DFT results

Within r²SCAN, Au4Ga3Bi3 (P3m1) is found to have an a-axis length of 4.453 Å, a unit-cell parameter c of 13.68 Å, a ρ of 11.48 g/cm³, a ⟨dNN⟩ of 2.732 Å, a distance from bismuth to the closest atom in its first coordination shell of 2.856 Å and a longest Bi bond length in the first coordination shell of 3.031 Å.